{"compound": "Sr2YAgSe4", "space_group": "P2/m", "method": "PET-OMAD-S (machine-learned potential)", "unit-cell volume (8 atoms) [Å³]": 209.7, "volume per atom [Å³]": 26.21}
{"compound": "Cd3HgZn2Te6", "space_group": "Cm", "method": "PET-OMAD-S (machine-learned potential)", "unit-cell volume [Å³]": 771.3, "number of atoms in the cell": 24}
{"compound": "Hf2Ir3CuSi4", "space_group": "P-4m2", "method": "optB86b-vdW", "unit-cell volume (10 atoms) [Å³]": 153.9}
{"compound": "ScMnAl", "space_group": "P4_122", "method": "r²SCAN", "unit-cell volume (Z = 4) [Å³]": 209.3}